Computed values

We ran r²SCAN with independent particles and HSE06's gap, where absorption reaches 1 per μm on hexagonal Rb3NaCuSiAs3 [P-6] (remark: 0.37 eV above the gap) and found that its photon energy at which absorption reaches 1 per μm is 1.32 eV.

When stannite CuZn2GaSe4 [I-42m] is calculated with r²SCAN+rVV10 with independent particles and HSE06's gap, where absorption reaches 1 per μm, the photon energy at which absorption reaches 1 per μm is 1.93 eV.

We ran r²SCAN with independent particles and G0W0's gap, where absorption reaches 1 per μm on zinc-blende cadmium monosulfide and found that its photon energy at which absorption reaches 1 per μm is 2.38 eV.